At the vdW-DF3-opt2 level, GaBP2 in R3m, #160 shows a volume of the conventional unit cell (hexagonal axes, Z = 6) of 380.6 Å³.
At the r2SCAN meta-GGA level, Y3Pt5Al4Si2 in Immm shows a unit cell volume (28 atoms) of 485.5 Å³.
According to DFT (PBEsol), Ti5CrMn6 in Immm, #71 has a unit-cell volume of 297.0 Å³, a number of formula units Z of 2 and a volume per atom of 12.37 Å³.
At the MACE-MPA-0 (machine-learned potential) level, rocksalt scandium monoantimonide shows a cell volume (8 atoms) of 204.5 Å³.